Simulation summary

Q: What does r²SCAN give for SrGe2 in Pnma?
A: The electron Frohlich coupling is 0.586, the electron polaron binding is 9.7 meV, the electron polaron mass is 0.49 m_e, the hole Frohlich coupling is 0.435, the hole polaron binding is 7.3 meV and the hole polaron mass is 0.30 m_e.

Q: What does r²SCAN give for triclinic CaSi2O5?
A: The electron Frohlich coupling is 1.99, the electron polaron binding is 172 meV, the electron polaron mass is 0.69 m_e, the hole Frohlich coupling is 5.97 and the mean longitudinal polar phonon is 84 meV.

Task: estimate the r2SCAN+rVV10 and r2SCAN result for demicheleite-(Br) (BiSBr) in Pnma.
Answer: electron Frohlich coupling 1.89, electron polaron binding 35 meV, electron polaron mass 0.63 m_e, hole Frohlich coupling 2.58, hole polaron binding 49 meV and hole polaron mass 1.5 m_e

Q: What does r²SCAN give for Ba2CaC6O6N6 in R-3?
A: The electron Frohlich coupling is 6.05, the hole Frohlich coupling is 10.8 and the mean longitudinal polar phonon is 43 meV.